Computed values

At the r2SCAN and r2SCAN+rVV10 level, SrLa2Te4 (I-42d) (remark: signs depend on the cell's orientation) shows a Pockels coefficient (r41) of -1.10 pm/V and a Pockels coefficient (r63) of -0.49 pm/V.
At the DFT-r2SCAN level, a dilute Si dopant in MoRu3 (P-6m2) (remark: it replaces Mo; with a chemical potential of 0.0 eV for the replaced atom) shows a heat of solution from its element of -1.12 eV.
According to r2SCAN+rVV10, a neutral Ge monovacancy (V_Ge) in Ge2SeS (Pmc2_1) (2a position, fractional coordinates 0, 0.11, 0, germanium-rich environment) has a unrelaxed formation energy of 1.85 eV and a change of net moment of 0.0 μB.
At the DFT-r2SCAN level, CaCuPtO4 (Imma) shows a largest spin moment on one atom of 0.615 μB and a median energy of the optical transitions of 5.878 eV.
According to DFT-r2SCAN, YBi(PO4)2 (I-4m2) (at 600 K) has a frequency below which heat is carried in 100 nm grains (50%) of 74 cm-1 and a frequency below which heat is carried in 100 nm grains (90%) of 372 cm-1.
According to DFT-r2SCAN, a dilute Ga dopant in ScGe2 (Cmcm) (remark: it replaces Ge; with a chemical potential of 0.0 eV for the replaced atom) has a heat of solution from its element of 0.02 eV.
According to PBEsol+DMFT, Ti2TaW5 (C2/m) (ε_biax = +1.5% in the (001) plane) has a largest lasting moment of a d shell in the paramagnet of 0.136 μB, a largest instantaneous moment of a d shell of 1.594 μB and a mass enhancement of the quasiparticles of 1.065.
At the DFT-r2SCAN level, FeCo7 (Cmmm) shows an elastic constant (C11) of 383 GPa, an elastic constant (C12) of 74.8 GPa, an elastic constant (C13) of 177 GPa, an elastic constant (C22) of 380 GPa, an elastic constant (C23) of 169 GPa and an elastic constant (C33) of 264 GPa.
According to DFT-r2SCAN, Ba3Au2Sn2 (C2/m) has a resistivity times mean free path along worst axis of 113 ×10⁻¹⁶ Ω m².
According to DFT-r2SCAN, LiCe2CuO2Se2 (P-4m2) has an energy of formation of -2.4 eV/atom.
According to r2SCAN+rVV10, Na3Sr3GaAs4 (P6_3mc) (remark: without LO-TO splitting) has a top optical phonon of 233 cm-1.
At the r2SCAN+rVV10 with HSE06 band edges level, a RuAl (110) coating on YOF (0001) (rhombohedral oxyfluoride structure) shows an electron barrier of 3.07 eV.